Computed values

[r2SCAN meta-GGA] BaZn3P3 [Pm-3n, #223]: average QTAIM atomic volume of Ba = 28.2 Å^3, average QTAIM atomic volume of Zn = 14.5 Å^3, average QTAIM atomic volume of P = 26.1 Å^3
[r2SCAN meta-GGA] Na7O2I2Cl [I4/mmm]: number of electrons in occupied 2p states per O atom = 5.4, centroid of the occupied O 2p PDOS (E_VBM = 0) = -0.23 eV, number of electrons in occupied 5p states per I atom = 5.7, centroid of the occupied I 5p PDOS (E_VBM = 0) = -2.40 eV, number of electrons in occupied 3p states per Cl atom = 5.7, centroid of the occupied Cl 3p PDOS (E_VBM = 0) = -3.46 eV
[MACE-MPA-0 (machine-learned potential)] CuNiZn2Ge [P2/c, #13], 2 + 2 superlattice: average volume per atom = 14.6 Å³ per atom
[r2SCAN+rVV10] AgBiGeTe3 [P21/m]: number of electrons in occupied 4d states per Ag atom = 9.9, centre of gravity of the occupied Ag 4d states with respect to the Fermi energy = -4.52 eV, number of electrons in occupied 6s states per Bi atom = 2.0, centre of gravity of the occupied Bi 6s states with respect to the Fermi energy = -11.23 eV, number of electrons in occupied 6p states per Bi atom = 2.6, centre of gravity of the occupied Bi 6p states with respect to the Fermi energy = -3.60 eV
[PET-MAD-S 1.6 (machine-learned potential)] Sr2WAgO6 [C2/m, #12]: bulk modulus B = 108 GPa
[r2SCAN meta-GGA] Y4Ru2In5 [P2/m, #10] (remark: metallic, and in good metals electrons carry most of the heat): ratio of bulk modulus to shear modulus = 2.85, compressional wave velocity = 3.60 km s⁻¹, S-wave velocity VS = 1.76 km s⁻¹, Debye sound velocity vD = 1.98 km s⁻¹, Debye temp. = 204 K, minimum lattice thermal conductivity κ_min = 0.47 W m-1 K-1
[r2SCAN meta-GGA] Sc2ZrSnN [P4/mmm, #123]: mean net atomic charge of Sc from Bader analysis = 1.45 e, mean net atomic charge of Zr from Bader analysis = 1.26 e, mean net atomic charge of Sn from Bader analysis = -2.10 e, mean net atomic charge of N from Bader analysis = -2.06 e
[HSE06 hybrid DFT] Sn4S5 [I4/m, #87], -1.2% biaxial strain in the (110) plane: DOS near EF (about ±0.2 eV) = 0.335 states/eV per atom, strain energy per atom = 2.167 meV atom⁻¹, mean biaxial stress (tension positive) = -1.198 GPa
[r2SCAN meta-GGA] Co4RuGa5 [P4/mmm, #123]: shear modulus G = 99.2 GPa, Young modulus = 251 GPa, Poisson coefficient = 0.27, crystal density = 9.41 g/cm^3, hydrostatic bulk modulus = 179 GPa, universal anisotropy factor AU = 0.22
[r2SCAN with hybrid band edges] a-Ba2P2O7/4H-SiC (remark: a learned potential made the glass; this method failed a lab check: barrier for electrons): electron barrier height = 2.564 eV
[r2SCAN meta-GGA] BaAg6Al4 [P-6m2, #187]: interband part of Im ε(ω) at a photon energy of 0.5 eV = 125, interband part of Im ε(ω) at a photon energy of 0.75 eV = 60, interband part of Im ε(ω) at a photon energy of 1 eV = 35, interband part of Im ε(ω) at a photon energy of 1.25 eV = 29, interband part of Im ε(ω) at a photon energy of 1.5 eV = 17, interband part of Im ε(ω) at a photon energy of 2 eV = 12
[r2SCAN meta-GGA] RbSm3F10 [Fm-3m]: F_vib including zero-point energy at 50 K = 43 meV atom⁻¹, F_vib including zero-point energy at 100 K = 40 meV atom⁻¹, F_vib including zero-point energy at 200 K = 26 meV atom⁻¹, F_vib including zero-point energy at 298 K = 2 meV atom⁻¹, F_vib including zero-point energy at 600 K = -113 meV atom⁻¹, F_vib including zero-point energy at 1000 K = -323 meV atom⁻¹
[HISS] LiFeCl4 [I-4, #82] (remark: doubtful: it relaxed to a cell whose proportions differ from the given one's by over 8%): total magnetic moment per atom = 0.83 μ_B/atom
[r2SCAN meta-GGA] hexagonal perovskite Ba3DyRu2O9: electron effective mass in the ab plane = 6.5 mₑ
[r2SCAN+rVV10 with HSE06 band edges] ordered In0.5Al0.5Sb [P-4m2, #115], native Sb interstitial (remark: further charges may be stable): full width at half maximum of the emission band at 300 K for hole capture at charge -1 = 0.21 eV
[r2SCAN+U] Ca2ZrWO6 [P2_1/c, #14]: root-mean-square displacement of tungsten atoms along a at 298 K = 0.053 Å, root-mean-square displacement of tungsten atoms along b at 298 K = 0.051 Å, u_rms,∥c(W, 298 K) = 0.054 Å, root-mean-square displacement of oxygen atoms along a at 298 K = 0.083 Å, root-mean-square displacement of oxygen atoms along b at 298 K = 0.082 Å, u_rms,∥c(O, 298 K) = 0.085 Å
[r2SCAN meta-GGA] ScPdSi [P6_3/mmc, #194], on the lattice of LaPdSi: mean nearest-neighbor separation = 2.723 Å, average nearest-neighbor distance at the 12-coordinate Sc site = 3.273 Å
[r2SCAN meta-GGA] chalcopyrite Ga0.5Al0.5N: Ga RMS displacement per axis at 0 K = 0.035 Å, Al RMS displacement per axis at 0 K = 0.041 Å, N RMS displacement per axis at 0 K = 0.048 Å
[r2SCAN+rVV10] SrAg2TeSe4 [Imma, #74]: heat of formation = -0.56 eV atom⁻¹
[r2SCAN meta-GGA] AgBi2RuO6 [R3]: distance to the convex hull = 47 meV atom⁻¹, cohesion energy = 4.10 eV atom⁻¹, crystal density = 8.57 g/cm^3, formation energy with SOC = -0.930 eV atom⁻¹
[r2SCAN meta-GGA] Sc2TaNbC4 [P2/m, #10]: reflectivity at 450 nm = 40 %, reflectivity at 550 nm = 45 %, reflectivity at 633 nm = 47 %, reflectivity at 650 nm = 47 %
[DFT (PBEsol)] Mg2HfB6 [Cmmm, #65]: ρph(300 K) along the most conductive axis = 7.01 micro-ohm cm, maximum-to-minimum directional resistivity ratio = 1.85, phonon-limited electrical resistivity at 77 K from the Ziman formula = 0.52 micro-ohm cm, temperature coefficient of the phonon-limited resistivity at 300 K = 0.563 % per K, Drude scattering time τ at 300 K = 21.1 fs, PBEsol plasma energy = 4.92 eV
[DFT (PBEsol)] BaScAl2O6 [R-3, #148]: average volume per atom = 14.0 Å³ per atom
[r2SCAN meta-GGA] Ba2Pd6GeTe [C2/m, #12]: absolute value of eQV_zz/h at the germanium nucleus = 48.1 MHz, maximum germanium nuclear quadrupole resonance (NQR) frequency = 7.67 MHz, electric field gradient (EFG) Vzz at tellurium nuclei = 17.9 ×10²¹ V/m², ηQ(Te) = 0.95